Simulation summary

Formula & Space group & Functional & Remark & Result \\
\hline
delafossite CuGaO2 & R-3m & r2SCAN & - & constant-volume temperature coefficient of the bandgap at 300 K -0.28 meV/K; band gap ZPR at fixed lattice parameters -204 meV; electron-phonon renormalization of the band gap at 300 K (fixed lattice) -255 meV \\
ThMgRb2Se4 & P2/m, monoclinic & r2SCAN + SOC & - & hole-band spin splitting 0.00 meV; linear-in-k valence-band spin-splitting parameter 0.00 eV Å; conduction-band spin splitting Δc 0.00 meV; linear spin-splitting coefficient of the conduction band 0.00 eV Å \\
SrMoO4 (001) (I41/a)/LaCuOS (102) (P4/nmm) stack, fit 2 & - & r2SCAN+rVV10 & - & work of interfacial separation 0.723 J/m2; shortest film–substrate distance 2.14 Å; interfacial dipole energy 0.240 eV \\
CsNa3Ga4Sb16 & Pm & r2SCAN+rVV10 & - & formation energy ΔEcp relative to the most competing phases 28 meV per atom; cohesive energy 2.76 eV atom⁻¹ \\
amorphous Si87B13 oxynitride with 57% N & - & r2SCAN+rVV10 & a learned potential made the glass & longitudinal wave velocity 8.41 km/s; S-wave velocity 4.91 km/s \\
CuSnAs & P3m1 & r2SCAN & - & hyperbolic window width 0.23 eV; average interband contribution to Im(ε) in the 800–2500 nm range 14 \\
Na3SmMn3O15As3 & P63/m, hexagonal & r2SCAN+U & - & enthalpy of formation -2.11 eV atom⁻¹ \\
KGeTaO5 & C2/c, monoclinic & MACE-MPA-0 (machine-learned potential) & - & G_VRH 45.25 GPa; aggregate Young's modulus Y (VRH) 119.1 GPa; Hill-averaged Poisson ratio 0.317; isotropic aggregate VP 5.582 km/s; speed of sound (shear waves, polycrystal) 2.893 km/s; Debye temperature (elastic) 397.1 K \\